Calculations on HgSe [Pmmn] with r2SCAN+rVV10 yield a solar absorptivity of the opaque material of 65 %, a visible light transmittance of a 10 nm film of 39 %, an energy width ΔE of the hyperbolic window of 0.00 eV and an interband ε2 averaged over 800–2500 nm of 3.1.
With DFT-r2SCAN, we obtain for Ca3Mg2Au2P4 [P-3m1] a solar absorptivity of the opaque material of 67 %, a visible light transmittance of a 10 nm film of 40 %, an energy width ΔE of the hyperbolic window of 0.00 eV and an interband ε2 averaged over 800–2500 nm of 4.0.
Calculations on Sb2Se [P2_1/m] with r2SCAN+rVV10 yield a solar absorptivity of the opaque material of 48 %, a visible light transmittance of a 10 nm film of 16 %, an energy width ΔE of the hyperbolic window of 0.00 eV and an interband ε2 averaged over 800–2500 nm of 18.
With DFT-r2SCAN, we obtain for BaSr2Ag2Sn2 [R-3m] a solar absorptivity of the opaque material of 55 %, a visible light transmittance of a 10 nm film of 25 %, an energy width ΔE of the hyperbolic window of 0.00 eV and an interband ε2 averaged over 800–2500 nm of 6.6.
Calculations on Ca3CrN3 [P6_3/m] with DFT-r2SCAN yield a solar absorptivity of the opaque material of 73 %, a visible light transmittance of a 10 nm film of 48 %, an energy width ΔE of the hyperbolic window of 0.00 eV and an interband ε2 averaged over 800–2500 nm of 5.7.
With DFT-r2SCAN, we obtain for Zr3Pd4P4 [Pm] a solar absorptivity of the opaque material of 49 %, a visible light transmittance of a 10 nm film of 22 %, an energy width ΔE of the hyperbolic window of 0.00 eV and an interband ε2 averaged over 800–2500 nm of 24.
With r2SCAN+rVV10, we obtain for RbTlSb [C2/m] a solar absorptivity of the opaque material of 62 %, a visible light transmittance of a 10 nm film of 32 %, an energy width ΔE of the hyperbolic window of 0.00 eV and an interband ε2 averaged over 800–2500 nm of 6.8.
Calculations on Gd2MgTl [Fm-3m] with DFT-r2SCAN yield a solar absorptivity of the opaque material of 45 %, a visible light transmittance of a 10 nm film of 22 % and an interband ε2 averaged over 800–2500 nm of 33.